Calculated properties

With DFT-r2SCAN, we obtain for Sr₁₃Y₆F₄₃ (space group #146) a ρ_calc of 4.69 g/cc.
Calculations on Ag₂WSe₄ (space group #121) with vdW-DF-cx yield a ρ_calc of 6.56 g/cc and an energy relative to competing phases of 135 meV atom⁻¹.
Calculations on Cu₈Mn₇PdO₁₆ (space group #2) with r²SCAN+U yield a ρ_calc of 5.57 g/cc and an energy relative to competing phases of 35 meV atom⁻¹.
With r²SCAN+rVV10, we obtain for Mo₂S₅ (space group #1) a ρ_calc of 4.25 g/cc, an energy relative to competing phases of 10 meV atom⁻¹ and a cohesion energy of 4.75 eV/atom.
Calculations on amorphous Ti₀.₉₁Ta₀.₀₉O₂.₀₄ with r²SCAN+rVV10 (remark: a learned potential made the glass) yield a volumetric mass density of 4.426 g/cc, an elastic modulus of 113.300 GPa, a mean cation coordination number of 5.656, a mean bond length of 1.945 angstrom and an energy of formation from the elements of -3.259 eV/atom.
Calculations on amorphous Ti₀.₆₆Hf₀.₁₉Y₀.₁₅O₁.₉₃ with r²SCAN+rVV10 (remark: a learned potential made the glass) yield a density d of 5.34 g/cc.
Calculations on amorphous Si59Mg28Zr8Y5 oxynitride with 15% N with r²SCAN+rVV10 (remark: a learned potential made the glass) yield a density d of 3.12 g/cc.
With DFT-r2SCAN, we obtain for Co₃ZnC (space group #221) a ρ_calc of 8.19 g/cc, an energy relative to competing phases of 131 meV atom⁻¹ and a cohesion energy of 4.55 eV/atom.
With r²SCAN+rVV10, we obtain for InGaS (space group #164) a ρ_calc of 5.18 g/cc, an energy relative to competing phases of 9 meV atom⁻¹, a cohesion energy of 3.43 eV/atom and a total density of states (TDOS) at E_F of 0.13 per eV per atom.
Calculations on MgMnHf₂O₆ (space group #146) with r²SCAN+U yield a ρ_calc of 7.48 g/cc and an energy relative to competing phases of 45 meV atom⁻¹.
Calculations on BaCo₂Sb₂O₈ (space group #148) with r²SCAN+U yield a ρ_calc of 5.57 g/cc and an energy relative to competing phases of 190 meV atom⁻¹.
Calculations on V₃BO₆ (space group #62) with DFT-r2SCAN yield a ρ_calc of 4.56 g/cc, an energy relative to competing phases of -22 meV atom⁻¹ and a cohesion energy of 6.39 eV/atom.
With r²SCAN+rVV10, we obtain for NaCu₂GeSe₄ (space group #121) a ρ_calc of 4.92 g/cc, an energy relative to competing phases of 61 meV atom⁻¹, a cohesion energy of 3.48 eV/atom and a total density of states (TDOS) at E_F of 0.49 per eV per atom.
With DFT-r2SCAN, we obtain for Co₀.₅₄Fe₀.₃₁Hf₀.₁₅ glass (remark: a learned potential made the glass) a volumetric mass density of 9.915 g/cc, a CN_avg of 12.65, a mean bond length of 2.631 angstrom and an energy of formation from the elements of -0.039 eV/atom.
With r²SCAN+rVV10, we obtain for V2MoS6 (space group P63/mmc) a ρ_calc of 4.07 g/cc, an energy relative to competing phases of 21 meV atom⁻¹, a cohesion energy of 4.83 eV/atom and a total density of states (TDOS) at E_F of 0.17 per eV per atom.
Calculations on CoGaB (space group #51) with DFT-r2SCAN yield a ρ_calc of 6.90 g/cc, an energy relative to competing phases of 73 meV atom⁻¹, a cohesion energy of 4.72 eV/atom and a total density of states (TDOS) at E_F of 0.32 per eV per atom.
Calculations on In₂CoNi₉ (space group #123) with DFT-r2SCAN yield a ρ_calc of 9.407 g/cc, a mean nearest-neighbor separation of 2.507 angstrom, an a-axis length of 3.643 angstrom, a lattice parameter c of 10.86 angstrom and a mean In-site bond distance (CN = 12) of 2.616 angstrom.
With DFT-r2SCAN, we obtain for Nb2VO3 (space group P4/mmm) a ρ_calc of 6.67 g/cc, an energy relative to competing phases of 38 meV atom⁻¹, a cohesion energy of 6.54 eV/atom and a total density of states (TDOS) at E_F of 0.40 per eV per atom.
Calculations on MgAlB6 (space group Cmce) with DFT-r2SCAN yield a ρ_calc of 2.49 g/cc and a cohesion energy of 5.28 eV/atom.
With DFT-r2SCAN, we obtain for Er6MnBi2 (space group P-62m) a ρ_calc of 9.82 g/cc and a total density of states (TDOS) at E_F of 0.38 per eV per atom.
With DFT-HSE06, we obtain for LaCr₂AlO₆ (space group #146) (remark: not the ground state) a ρ_calc of 5.675 g/cc, a mean nearest-neighbor separation of 1.987 angstrom, an a-axis length of 5.209 angstrom, a lattice parameter c of 13.67 angstrom and a mean La-site bond distance (CN = 6) of 2.494 angstrom.
Calculations on Zr₃AlN (space group #221) with DFT-r2SCAN yield a ρ_calc of 5.91 g/cc, an energy relative to competing phases of 136 meV atom⁻¹, a cohesion energy of 6.05 eV/atom and a total density of states (TDOS) at E_F of 0.66 per eV per atom.
Calculations on Fe₅NiSi₂ (space group #115) with DFT-r2SCAN yield a ρ_calc of 7.38 g/cc.
Calculations on Ti₈Al (space group #139) with DFT-r2SCAN yield a ρ_calc of 4.42 g/cc.